Computed values

SnGeSeTe (R3m) / LDA / unit cell volume (hexagonal axes, 12 atoms): 317.1 Å³
Ag1 Ni2 Sn6 (C2/m) / PBEsol / unit-cell volume (18 atoms): 376.3 Å³